Crystal, Symmetry, Functional, Result
rhombohedral BiSiSe₃, #148, r2SCAN and r2SCAN+rVV10, high-frequency relative permittivity 9.62; phonon contribution to the static permittivity 12.0; refr. index 3.10; optical birefringence 0.761; reflectivity below the band gap 0.263; electronic part of the polarisability (αel) 24.3 Å³ per formula unit
trigonal YInTeO₆, #149, r2SCAN, high-frequency relative permittivity 3.69; phonon contribution to the static permittivity 8.21; refr. index 1.92; optical birefringence 0.099; reflectivity below the band gap 0.100; electronic part of the polarisability (αel) 13.4 Å³ per formula unit
CaSn(PO4)2, C2/m, HSE06, high-frequency relative permittivity 2.75; refr. index 1.66; optical birefringence 0.029; reflectivity below the band gap 0.061; electronic part of the polarisability (αel) 13.3 Å³ per formula unit
orthorhombic perovskite LaCrO₃, -, HSE06, high-frequency relative permittivity 4.92; refr. index 2.22; optical birefringence 0.025; reflectivity below the band gap 0.143; electronic part of the polarisability (αel) 7.97 Å³ per formula unit